Compound	Symmetry	Case	Method	Remark	Result
AtBr3	Cmc21, #36	-	rVV10	-	lowest zone-centre optic mode frequency (negative when imaginary) 33.15 1/cm
Sr2Au3Al	Pmm2, #25	-	GGA-PBEsol	-	Debye temperature Θ_D from the average sound velocity 165.4 K
UZr2S6	P-31m, #162	-	r2SCAN+rVV10	-	VB1–VB2 splitting in the spin channel of the VBM 0.63 eV
YHfAl	P4/nmm, #129	-	GGA-PBEsol	without LO-TO splitting	maximum zone-center phonon frequency (no LO-TO splitting) 258 1/cm
Ba2CoCl6	P21/c, #14	-	r2SCAN+U+rVV10	-	density-of-states mass of conduction electrons 13 m_e; effective density of states for electrons at room temperature 1.2e+21 cm^-3; energy difference from the first conduction band to the next with the same spin 0.04 eV; m_h 4.0 m_e; density of states effective mass of holes 4.9 m_e; hole effective density of states (Nv) at room temperature 2.7e+20 cm^-3
FeGe(OH)6	P1, #1	-	GGA-PBEsol	-	enthalpy of formation -1.21 eV atom⁻¹
ordered PbS0.5Se0.5	C2/m, #12	(001) in-plane biaxial strain of -2%	GGA-PBEsol	-	average volume per atom 26.4 A^3/atom
TbMoO4F	P21/c	at 300 K	r²SCAN	-	κ_L along a 2.5 W/m·K; κ_lat (b axis) 2.1 W/m·K; LTC along the c-axis 2.8 W/m·K